DFT results

## Ti4SnS10 (C2/m)
r²SCAN+D3(BJ) results
cell volume (30 atoms): 600.2 Å³

## MgZn5O6 (Cm)
MACE-MPA-0 (machine-learned potential) results
unit cell volume: 296.8 Å³
number of formula units Z: 2

## NbPtSi (Pnma)
PBEsol results
conventional cell volume (12 atoms): 179.7 Å³

## lithium gallium selenide (LiGaSe2) (I-42d)
r2SCAN results
unit cell volume: 373.4 Å³
number of formula units Z: 4

## InAlN2 (Pca2_1)
PBEsol results
cell volume (16 atoms): 202.8 Å³

## Sb2GaAs3 (I-4m2)
LDA results
unit cell volume (Z = 2): 326.9 Å³

## Sr4Ru3O12 (R-3)
r2SCAN results
unit cell volume (hexagonal axes): 710.8 Å³
number of atoms in the cell: 57
volume per atom: 12.47 Å³

## CoRh3Bi4P4 (P1)
PBEsol results
conventional cell volume: 225.6 Å³
number of atoms in the cell: 12

## L12 Pd3Pt (Pm-3m)
PBEsol results
cell volume: 58.45 Å³
number of atoms in the cell: 4

## GaY3N4 (P3m1)
PET-MAD-S 1.6+D3(BJ) (machine-learned potential) results
remark: doubtful: it relaxed to a cell whose proportions differ from the given one's by over 8%
unit cell volume: 125.7 Å³
number of atoms in the cell: 8

## Ag2SiS3 (Cmc21)
MACE-MPA-0 (machine-learned potential) results
volume of the unit cell: 529.8 Å³
number of atoms in the cell: 24
volume per atom: 22.08 Å³

## HgPbS2 (P4/mmm)
PET-OMat-S (machine-learned potential) results
unit cell volume (Z = 1): 97.91 Å³

## In2STe2 (Imm2)
mBEEF results
unit cell volume: 355.5 Å³
number of atoms in the cell: 10
volume per atom: 35.55 Å³

## HfTiSe4 (P-4m2)
PBE results
unit cell volume: 136.9 Å³
number of atoms in the cell: 6
volume per atom: 22.81 Å³

## TlSbVO4 (P4322)
PBE+U results
unit-cell volume (Z = 4): 457.8 Å³
volume per atom: 16.35 Å³

## calcium indate (CaIn2O4) (Fd-3m)
PBEsol results
unit cell volume (Z = 8): 795.8 Å³

## CuScW2O8 (P2/c)
r2SCAN results
volume of the unit cell (24 atoms): 270.5 Å³

## L12 TiPd3
PBEsol results
cell volume (Z = 1): 57.84 Å³
volume per atom: 14.46 Å³

## Ta2W2Se5Te3 (P3m1)
rev-vdW-DF2 results
unit cell volume (12 atoms): 278.5 Å³

## MnNi6As (Fm-3m)
r2SCAN results
unit cell volume: 358.4 Å³
number of atoms in the cell: 32

## α-cristobalite gallium phosphate
HSE06 results
unit cell volume (24 atoms): 356.6 Å³
volume per atom: 14.86 Å³

## LiH4WNS4 (I-4)
optPBE-vdW results
volume of the conventional unit cell (22 atoms): 386.7 Å³

## Li2HgZrF8 (I-4)
r2SCAN results
unit cell volume (Z = 2): 280.6 Å³

## V5Sn (Cmmm)
PET-OMAD-S (machine-learned potential) results
cell volume: 169.6 Å³
number of formula units Z: 2